{"formula": "Y2PN", "sg": "P4/mmm", "xc": "DFT (PBE)", "cell volume V (Z = 1) [Å³]": 75.90}
{"formula": "hexagonal LiSr2AgP2", "sg": "#187", "xc": "r2SCAN meta-GGA", "unit-cell volume (6 atoms) [Å³]": 137.3, "volume per atom [Å³]": 22.88}
{"formula": "Au", "sg": "Im-3m", "xc": "revPBE", "unit-cell volume [Å³]": 37.34, "number of atoms in the cell": 2}
{"formula": "TiAl3", "sg": "P4/mmm", "xc": "EAM (force field)", "unit cell volume (4 atoms) [Å³]": 68.11}
{"formula": "PdZn3", "sg": "P63/mmc", "xc": "HSE12s", "unit cell volume (8 atoms) [Å³]": 115.1, "volume per atom [Å³]": 14.38}
{"formula": "tetragonal Hf3Au4Sn4", "sg": "#121", "xc": "r2SCAN meta-GGA", "unit cell volume (Z = 2) [Å³]": 527.6}
{"formula": "Pt2Al3", "sg": "P-3m1", "xc": "MACE-MPA-0 (machine-learned potential)", "conventional cell volume (5 atoms) [Å³]": 80.80}
{"formula": "WMo2VTe8", "sg": "Pm", "xc": "PBE+D3(BJ)", "unit cell volume [Å³]": 284.2, "number of atoms in the cell": 12}
{"formula": "olivine-type Mg2GeSe4", "xc": "B3LYP", "volume of the conventional unit cell (28 atoms) [Å³]": 702.5, "volume per atom [Å³]": 25.09}
{"formula": "tetragonal WCoNi2", "sg": "#139", "xc": "r2SCAN meta-GGA", "cell volume (Z = 2) [Å³]": 92.64}
{"formula": "trigonal BaCo2F6", "sg": "#162", "xc": "MACE-MPA-0 (machine-learned potential)", "unit cell volume (9 atoms) [Å³]": 148.8}
{"formula": "tetragonal MgZr4C4O", "sg": "#87", "xc": "r2SCAN meta-GGA", "volume of the conventional unit cell (Z = 2) [Å³]": 254.8}